Calculated properties

tetragonal PtBa2O4 [I4/mmm, #139] | r²SCAN | daylight through a 10 nm film: 71 % | width of hyperbolic range: 0.87 eV | mean interband ε2 from 800 to 2500 nm: 0.87
orthorhombic Ti2HfP [Cmcm, #63] | r²SCAN | states at Fermi level with spin-orbit coupling: 0.72 per eV per atom | cohesive energy with spin-orbit coupling: 5.62 eV/atom
trigonal V2CuS4 [P3m1, #156] | r2SCAN+rVV10 | barrier to sliding: 2.47 meV/Å² | barrier to sliding, at the harder gap if there are two: 2.47 meV/Å²
rhombohedral lithium hexafluoroaurate [R-3, #148] | r²SCAN | rms displacement at 298 K (Li, c): 0.142 Å | rms displacement at 298 K (Li, perpendicular to c): 0.145 Å | rms displacement at 298 K (Au, c): 0.097 Å | rms displacement at 298 K (Au, perpendicular to c): 0.103 Å | rms displacement at 298 K (F, c): 0.136 Å | rms displacement at 298 K (F, perpendicular to c): 0.134 Å
monoclinic C6H20N2S6 [P2/c, #13] | r2SCAN+rVV10 | mean electron mass: 2.40 electron masses
Si2CN4(100) (Aea2) deposited on GaAsO4(01-12) (P3121) | r2SCAN+rVV10 with HSE06 band edges | valence offset (film less substrate): 1.81 eV | conduction offset (film less substrate): 2.27 eV
tetragonal CuNi3Co2(100) surface [P4/mmm, #123], top layer half a layer of Ni, then Co2Cu | r²SCAN | moment within spheres of topmost atoms (Ni): 0.82 μB | moment within spheres of topmost atoms (Co): 2.06 μB
orthorhombic ZnYRbS3 [Cmcm, #63] | r2SCAN+rVV10 | field gradient Vzz (Zn): -4.67 ×10²¹ V/m² | field gradient's asymmetry (Zn): 0.13 | quadrupole coupling size (Zn): 13.8 MHz | highest NQR line (Zn): 4.12 MHz
tetragonal Mg4Li10O9 [P42/nmc, #137] | HSE | theoretical band gap: 5.60 eV
tetragonal GaZn2Ti3 [P4/mmm, #123] | GGA-PBEsol | lowest optical phonon at the zone centre (negative if imaginary): 107.6 cm⁻¹
rhombohedral Al6AuY2Ge4 [R-3m, #166] | r²SCAN | permittivity at 633 nm (ε1): 13 | permittivity at 633 nm (ε2): 20
rhombohedral In3MgSr4 [R-3m, #166] | r²SCAN (remark: metallic, and in good metals electrons carry most of the heat) | bulk over shear modulus: 1.52 | longitudinal sound speed: 3.48 km/s | transverse sound speed: 2.06 km/s | mean sound speed: 2.28 km/s | Debye temperature: 210 K | minimum lattice thermal conductivity: 0.40 W/(m K)